Simulation summary

Crystal & Space group & Theory & Remark & Total spin moment [μB/formula unit] \\
\hline
ZrNiCu$_2$As$_2$ & P-3m1 & r²SCAN & - & 0.00 \\
K$_2$Na$_2$TlHg$_2$VS$_8$ & P2 & r2SCAN+rVV10 & - & 0.00 \\
beryllium manganese aluminum oxide (BeMnAlO4) & P2_1 & r2SCAN+U & - & 0.00 \\
Ta$_2$CrGe$_3$C$_6$ & P3m1 & r²SCAN & another spin order may be lower & 2.48 \\
LiTaFeGe & F-43m & r2SCAN+rVV10 & - & 0.00 \\
La$_2$NiZnPb$_2$ & P3m1 & r²SCAN & - & 0.00 \\
CoAg$_3$Au$_3$In$_5$ & P3m1 & N12 & another spin order may be lower & 1.29 \\
Ca$_3$Ga$_4$C$_6$ & P6/mmm & r²SCAN & - & 0.00 \\
Mn$_2$Al$_3$Si$_3$O$_{11}$(OH)$_3$ & P2$_1$/m & SCAN & in its own antiferromagnetic order & 0.00 \\
Mn$_3$GeO$_4$ & Pmn2$_1$ & r2SCAN+U & - & 0.00 \\
PrAsTe & Pnma & HSE & 4f moments left out & 0.00 \\
KNaSb$_2$F$_{10}$ & P1 & r2SCAN+rVV10 & - & 0.00 \\
Rb$_2$KCu$_3$P$_2$ & R-3m & r²SCAN & - & 0.00 \\
EuTiO$_3$Br & C2/m & r²SCAN & - & 6.0 \\
InCr$_5$S$_8$ & C2/m & r²SCAN & - & 0.00 \\
NaInSi2O6 & C2/c & GGA-PBE & - & 0.00 \\
Sc$_4$Mn$_4$SiGe$_3$ & Pm & HISS & not the ground state & 15.55 \\
SrCu(SO$_3$)$_2$ & C2/c & r²SCAN & - & 0.00 \\
Sc6ZnIn5 & Cmmm & r²SCAN & - & 0.00 \\
CaLaMnNbO6 & Pc & r2SCAN+U & - & 0.00 \\
AgLaO2 & R-3m & r²SCAN & - & 0.00 \\
A15 V$_3$Pt & - & r²SCAN & - & 0.00 \\
MnFe$_2$Pd$_2$Ni$_7$ & P4mm & GGA-PBEsol & another spin order may be lower & 14.16 \\
Pd$_5$AgTe$_2$ & I4/mmm & r2SCAN+rVV10 & - & 0.00 \\
Sr$_2$CuIn$_3$ & Cm & r²SCAN & - & 0.00 \\
CsCoCl4 & P4/mmm & r2SCAN+U+rVV10 & - & 2.01 \\
Mn5NiSi6 & P3 & r²SCAN & - & 9.07 \\
IrS & P42/mmc & r2SCAN+rVV10 & - & 0.00 \\
TiSnS4 & P-3m1 & r2SCAN+rVV10 & - & 0.00 \\
RbBa$_4$Nb$_{13}$O$_{22}$ & P4/nmm & r²SCAN & - & 0.00 \\
KFe$_2$As$_2$ & I4/mmm & GGA-PBEsol & other calculations of this phase find no net moment & 1.64 \\
VNbO$_4$ & Cmmm & r²SCAN & other calculations of this phase find no net moment & 1.94 \\